Calculated properties

formula & symmetry & case & method & theoretical offset of the lowest direct gap above the band gap [eV] & electron density-of-states effective mass on the n side [m_0] \\
\hline
CsCu5Se3 & Pmma & plane: (0 1 0), donors: 4.5, acceptors: 4.5, bias: 0.3, permittivity: 10.8 & HSE06 with spin-orbit coupling & 0.03 & 0.54 \\